Calculated properties

formula & symmetry & functional & result \\
\hline
K$_2$TaNbO$_6$ & Fm$\bar{3}$m & DFT-PBE & cell volume 521.2 Å³; number of formula units Z 4 \\
WPBr & P$\bar{6}$m2 & PBE+D3(BJ) & cell volume (Z = 2) 106.6 Å³ \\